DFT results

r2SCAN run on niobium chromium silicide (Nb4CrSi3) (space group #140) finished: mean phonon frequency (Nb) = 190 cm-1, mean phonon frequency (Cr) = 219 cm-1, mean phonon frequency (Si) = 331 cm-1
r2SCAN run on LiSrGaN2 (space group C2/m) finished: mean phonon frequency (Li) = 444 cm-1, mean phonon frequency (Sr) = 131 cm-1, mean phonon frequency (Ga) = 224 cm-1, mean phonon frequency (N) = 443 cm-1
r2SCAN+rVV10 run on NaCl-type BaTe finished: mean phonon frequency (Ba) = 81 cm-1, mean phonon frequency (Te) = 82 cm-1
r2SCAN run on manganese gallium selenide (Mn5GaSe8) (space group #216) finished: mean phonon frequency (Mn) = 166 cm-1, mean phonon frequency (Ga) = 152 cm-1, mean phonon frequency (Se) = 131 cm-1
r2SCAN run on CdZnSi2As4 (space group #82) finished: mean phonon frequency (Cd) = 108 cm-1, mean phonon frequency (Zn) = 140 cm-1, mean phonon frequency (Si) = 335 cm-1, mean phonon frequency (As) = 179 cm-1
r2SCAN run on In2IrO6 (space group P42/mnm) finished: mean phonon frequency = 357 cm-1, Debye temperature of the mean phonon frequency = 685 K, zero point energy = 66.4 meV/atom, isochoric specific heat at 298 K = 0.330 J/(g K)
r2SCAN run on scandium cobalt germanide (ScCoGe) (space group #62) finished: mean phonon frequency (Sc) = 209 cm-1, mean phonon frequency (Co) = 194 cm-1, mean phonon frequency (Ge) = 191 cm-1
r2SCAN run on 2H-CuAlO2 finished: mean phonon frequency (Cu) = 174 cm-1, mean phonon frequency (Al) = 432 cm-1, mean phonon frequency (O) = 537 cm-1
r2SCAN+rVV10 run on SnB2O3F2 (space group #157) finished: mean phonon frequency (Sn) = 114 cm-1, mean phonon frequency (B) = 852 cm-1, mean phonon frequency (O) = 578 cm-1, mean phonon frequency (F) = 370 cm-1
r2SCAN+rVV10 run on copper vanadium oxide (CuVO4) (space group #74) finished: mean phonon frequency (Cu) = 273 cm-1, mean phonon frequency (V) = 341 cm-1, mean phonon frequency (O) = 460 cm-1
r2SCAN run on NASICON-type MgTi4(PO4)6 finished: mean phonon frequency (Mg) = 254 cm-1, mean phonon frequency (Ti) = 336 cm-1, mean phonon frequency (P) = 644 cm-1, mean phonon frequency (O) = 512 cm-1
r2SCAN+rVV10 run on CuIn2AsTe2 (space group #119) finished: mean phonon frequency = 127 cm-1, Debye temperature of the mean phonon frequency = 244 K, widest phonon gap = 12 cm-1, zero point energy = 23.7 meV/atom, isochoric specific heat at 298 K = 0.231 J/(g K)
r2SCAN+U run on barium cobalt niobium oxide (Ba4Co3NbO12) (space group #1) finished: mean phonon frequency (Ba) = 107 cm-1, mean phonon frequency (Co) = 335 cm-1, mean phonon frequency (Nb) = 252 cm-1, mean phonon frequency (O) = 414 cm-1
r2SCAN run on stannite-type CuZn2InS4 finished: mean phonon frequency (Cu) = 114 cm-1, mean phonon frequency (Zn) = 146 cm-1, mean phonon frequency (In) = 128 cm-1, mean phonon frequency (S) = 271 cm-1
r2SCAN+rVV10 run on LiHgPO4 (space group #113) finished: mean phonon frequency (Li) = 426 cm-1, mean phonon frequency (Hg) = 92 cm-1, mean phonon frequency (P) = 626 cm-1, mean phonon frequency (O) = 491 cm-1
r2SCAN+rVV10 run on Nb2NiSe2S4 (space group #12) finished: mean phonon frequency (Ni) = 204 cm-1, mean phonon frequency (Nb) = 203 cm-1, mean phonon frequency (Se) = 163 cm-1, mean phonon frequency (S) = 277 cm-1
r2SCAN run on zinc tin fluoride (ZnSn2F6) (space group #14) finished: mean phonon frequency (Zn) = 188 cm-1, mean phonon frequency (Sn) = 114 cm-1, mean phonon frequency (F) = 261 cm-1
r2SCAN+rVV10 run on CaIn2Te4 (space group I422) finished: mean phonon frequency (Ca) = 90 cm-1, mean phonon frequency (In) = 117 cm-1, mean phonon frequency (Te) = 93 cm-1
r2SCAN run on yttrium copper silicide (Y3Cu4Si4) (space group #71) finished: mean phonon frequency (Y) = 160 cm-1, mean phonon frequency (Cu) = 142 cm-1, mean phonon frequency (Si) = 283 cm-1
r2SCAN run on pyrochlore Ca2Ru2O7 finished: mean phonon frequency = 345 cm-1, Debye temperature of the mean phonon frequency = 663 K, widest phonon gap = 0 cm-1, zero point energy = 64.3 meV/atom, isochoric specific heat at 298 K = 0.543 J/(g K)
r2SCAN run on Ho(TeO3)Cl (space group #62) finished: mean phonon frequency (Ho) = 133 cm-1, mean phonon frequency (Te) = 183 cm-1, mean phonon frequency (Cl) = 135 cm-1, mean phonon frequency (O) = 428 cm-1
r2SCAN run on Hg2Ge2AsP3 (space group #5) finished: mean phonon frequency (Hg) = 62 cm-1, mean phonon frequency (Ge) = 187 cm-1, mean phonon frequency (As) = 178 cm-1, mean phonon frequency (P) = 291 cm-1
r2SCAN+rVV10 run on Sr(H2PO2)2 (space group #15) finished: mean phonon frequency (Sr) = 137 cm-1, mean phonon frequency (H) = 1406 cm-1, mean phonon frequency (P) = 505 cm-1, mean phonon frequency (O) = 457 cm-1
r2SCAN run on orthorhombic ZrMo2O8 finished: mean phonon frequency (Zr) = 216 cm-1, mean phonon frequency (Mo) = 297 cm-1, mean phonon frequency (O) = 422 cm-1
r2SCAN run on barium scandium oxide (Ba2Sc2O5) (space group #46) finished: mean phonon frequency (Ba) = 109 cm-1, mean phonon frequency (Sc) = 290 cm-1, mean phonon frequency (O) = 354 cm-1
r2SCAN+rVV10 run on ZnMnGa4Se8 (space group P-4) finished: mean phonon frequency (Zn) = 143 cm-1, mean phonon frequency (Mn) = 169 cm-1, mean phonon frequency (Ga) = 178 cm-1, mean phonon frequency (Se) = 153 cm-1
r2SCAN+rVV10 run on Cu(BF4)2 (space group C2/m) finished: mean phonon frequency (Cu) = 193 cm-1, mean phonon frequency (B) = 882 cm-1, mean phonon frequency (F) = 366 cm-1
r2SCAN run on MgTiNi2Bi2 intermetallic (space group #122) finished: mean phonon frequency (Mg) = 227 cm-1, mean phonon frequency (Ti) = 207 cm-1, mean phonon frequency (Ni) = 185 cm-1, mean phonon frequency (Bi) = 104 cm-1
r2SCAN+U run on VOF (space group #4) finished: mean phonon frequency (V) = 298 cm-1, mean phonon frequency (O) = 458 cm-1, mean phonon frequency (F) = 312 cm-1
r2SCAN+U run on manganese chromium tin oxide (MnCr2SnO6) (space group #146) finished: mean phonon frequency (Mn) = 195 cm-1, mean phonon frequency (Cr) = 311 cm-1, mean phonon frequency (Sn) = 209 cm-1, mean phonon frequency (O) = 464 cm-1
r2SCAN run on lanthanum ruthenium silicide (LaRuSi2) (space group #11) finished: mean phonon frequency (La) = 117 cm-1, mean phonon frequency (Ru) = 180 cm-1, mean phonon frequency (Si) = 289 cm-1
r2SCAN run on barium lanthanum copper oxide (BaLaCuO4) (space group #107) finished: mean phonon frequency (Ba) = 123 cm-1, mean phonon frequency (La) = 129 cm-1, mean phonon frequency (Cu) = 247 cm-1, mean phonon frequency (O) = 337 cm-1